DFT results

* C4H5LiO2 (space group C2/c): r2SCAN+rVV10 elastic constant (C11) 18.2 GPa, elastic constant (C12) 9.1 GPa, elastic constant (C13) 12.6 GPa, elastic constant (C22) 40.8 GPa, elastic constant (C23) 15.3 GPa, elastic constant (C33) 34.8 GPa
* triclinic C₁₆H₁₂K₂N₄O₂₂U (space group P-1): r2SCAN+U elastic constant (C45) -3.8 GPa, elastic constant (C46) -0.1 GPa, elastic constant (C56) 1.0 GPa
* VFeB (space group P-62m): DFT-r2SCAN elastic constant (C11) 482 GPa, elastic constant (C12) 97.0 GPa, elastic constant (C13) 167 GPa, elastic constant (C33) 417 GPa, elastic constant (C44) 223 GPa
* orthorhombic Y₃Sb₂Se (space group Immm): r2SCAN+rVV10 elastic constant (C44) 29.4 GPa, elastic constant (C55) 75.3 GPa, elastic constant (C66) 30.9 GPa
* Cu5Al3 (space group Cmmm): DFT-r2SCAN elastic constant (C44) 22.0 GPa, elastic constant (C55) 117 GPa, elastic constant (C66) 124 GPa
* Ag6InSn (space group P-6m2): DFT-r2SCAN elastic constant (C11) 120 GPa, elastic constant (C12) 73.3 GPa, elastic constant (C13) 70.0 GPa, elastic constant (C33) 144 GPa, elastic constant (C44) 29.4 GPa
* monoclinic Cu₃MnO₆ (space group P2₁/c): r2SCAN+U elastic constant (C11) 283 GPa, elastic constant (C12) 119 GPa, elastic constant (C13) 106 GPa, elastic constant (C22) 341 GPa, elastic constant (C23) 121 GPa, elastic constant (C33) 177 GPa
* tetragonal Ca₄GeS₅ (space group I4): DFT-r2SCAN elastic constant (C11) 124 GPa, elastic constant (C12) 29.5 GPa, elastic constant (C13) 20.1 GPa, elastic constant (C33) 129 GPa, elastic constant (C44) 26.4 GPa, elastic constant (C66) 39.8 GPa
* tetragonal Zr₆AgAu (space group I4/mmm): DFT-r2SCAN elastic constant (C11) 147 GPa, elastic constant (C12) 86.4 GPa, elastic constant (C13) 94.0 GPa, elastic constant (C33) 143 GPa, elastic constant (C44) 69.2 GPa, elastic constant (C66) 64.9 GPa
* Y3Rh2AgIn3 (space group P-62m): DFT-r2SCAN elastic constant (C11) 131 GPa, elastic constant (C12) 76.4 GPa, elastic constant (C13) 82.3 GPa, elastic constant (C33) 112 GPa, elastic constant (C44) 52.2 GPa
* trigonal ScMgIr₂Ga₂ (space group P-3m1): DFT-r2SCAN elastic constant (C11) 285 GPa, elastic constant (C12) 126 GPa, elastic constant (C13) 78.8 GPa, elastic constant (C33) 107 GPa, elastic constant (C44) 70.1 GPa, elastic constant (C14) 31.9 GPa
* monoclinic (H₃O)Ag(HSO₄)₂ (space group P2₁/c): r2SCAN+rVV10 elastic constant (C44) 12.3 GPa, elastic constant (C55) 10.3 GPa, elastic constant (C66) 12.0 GPa, elastic constant (C15) 1.7 GPa, elastic constant (C25) 2.7 GPa, elastic constant (C35) 5.3 GPa